First-principles data

monoclinic BaHf(PO4)2 (C2/m) / r2SCAN / strongest IR peak position 955 cm-1 / maximum IR mode intensity 2929 km/mol / ΣI_IR 10744 km/mol / max. polar LO freq. 1195 cm-1
weberite-type Na2NiGaF7 / r2SCAN+U and HSE06 / strongest IR peak position 528 cm-1 / maximum IR mode intensity 340 km/mol / ΣI_IR 2197 km/mol / max. polar LO freq. 610 cm-1
monoclinic Li4SeO5 (C2/c) / r2SCAN / strongest IR peak position 495 cm-1 / maximum IR mode intensity 782 km/mol / ΣI_IR 5070 km/mol / max. polar LO freq. 830 cm-1
trigonal Mg4CdS5 (P3m1) / r2SCAN / strongest IR peak position 333 cm-1 / maximum IR mode intensity 1086 km/mol / ΣI_IR 3651 km/mol / max. polar LO freq. 423 cm-1
rhombohedral LaSc(BO3)2 (R-3) / r2SCAN / strongest IR peak position 1223 cm-1 / maximum IR mode intensity 5884 km/mol / ΣI_IR 10257 km/mol / max. polar LO freq. 1372 cm-1
monoclinic Pd2AuF8 (C2/m) / r2SCAN and HSE06 / strongest IR peak position 516 cm-1 / maximum IR mode intensity 1518 km/mol / ΣI_IR 3109 km/mol / max. polar LO freq. 603 cm-1
Sr4PtZr3O12 (P-1) / r2SCAN / strongest IR peak position 543 cm-1 / maximum IR mode intensity 3412 km/mol / ΣI_IR 24295 km/mol / max. polar LO freq. 729 cm-1
stannite Cu2HgGeS4 (I-42m) / r2SCAN / strongest IR peak position 351 cm-1 / maximum IR mode intensity 715 km/mol / ΣI_IR 2049 km/mol / max. polar LO freq. 381 cm-1